## Co4Si in #87, AFM stacking of FM (001) layers
HSE06 hybrid DFT results
net magnetization: 0.00 μB per atom

## TiV2Mo in #225, constrained to the TiNb2Mo lattice
DFT (PBEsol) results
net magnetization: 0.33 μB per atom

## WPt12In3 in #123
r2SCAN meta-GGA results
net magnetization: 0.01 μB per atom

## η-carbide-type Zr4Pd2O
DFT (PBEsol) results
net magnetization: 0.00 μB per atom

## Cs2IrH4F10 in P21/c
r2SCAN meta-GGA results
net magnetization: 0.06 μB per atom

## VWAs4 in #8
r2SCAN meta-GGA results
net magnetization: 0.12 μB per atom

## Ag2Rh3Zn in #123, constrained to the Ag2Cu3Zn lattice
r2SCAN meta-GGA results
net magnetization: 0.25 μB per atom

## Hf6Co16Ge7 in #225
r2SCAN meta-GGA results
net magnetization: 0.00 μB per atom

## Ba3In4 in #71
r2SCAN meta-GGA results
net magnetization: 0.00 μB per atom

## MnAl2Te4 in #121, +1.12% [001]/[110] shear strain
r2SCAN+rVV10 results
net magnetization: 0.00 μB per atom

## Ce2SiO4Se in #57
r2SCAN+U results
net magnetization: 0.25 μB per atom

## NiIrCl5 in #147
r2SCAN+U+rVV10 results
net magnetization: 0.00 μB per atom

## P4O3S6 in #11
r2SCAN+rVV10 results
net magnetization: 0.00 μB per atom

## Sc6PuO12 in R-3
r2SCAN+U results
net magnetization: 0.11 μB per atom

## SrInP in #62
r2SCAN+rVV10 results
net magnetization: 0.00 μB per atom

## Ba3SrCa2W2O12 in Pm
r2SCAN+rVV10 results
net magnetization: 0.00 μB per atom